formula & space group & case & functional & Seebeck coefficient at 900 K (doping 1e+18 per cm³) [μV/K] & Seebeck coefficient at 900 K (doping 1e+19 per cm³) [μV/K] & Seebeck coefficient at 900 K (doping 1e+20 per cm³) [μV/K] & Seebeck coefficient at 900 K (doping 1e+21 per cm³) [μV/K] \\
\hline
monoclinic Ti(TeO3)2 & P21/c & p-type transport & r2SCAN + SOC & 830 & 631 & 433 & 236 \\